Crystal; Symmetry; Case; Method; Result
β-Li3TiF6; -; -; r2SCAN+U; magnetisation 0.11 T
Zr5Ni4Al; P4/m; -; DFT-r2SCAN; "vibrational free energy (50 K) 30 meV/atom; vibrational free energy (100 K) 26 meV/atom; vibrational free energy (200 K) 7 meV/atom; vibrational free energy (298 K) -23 meV/atom; vibrational free energy (600 K) -158 meV/atom; vibrational free energy (1000 K) -397 meV/atom"
Ni2N; P4/mmm; -; DFT-r2SCAN; "unscreened plasma energy of free electrons 5.00 eV; least unscreened plasma energy over polarisations 4.43 eV; lowest plasmon 10.78 eV; sunlight absorbed by an opaque piece 43 %; daylight through a 10 nm film 26 %; width of hyperbolic range 0.00 eV"
ZnSiAsP(110); I212121; terminated by ZnSiP2 over ZnSiAs2, from the bulk band edges; DFT-r2SCAN; surface ionization energy 5.42 eV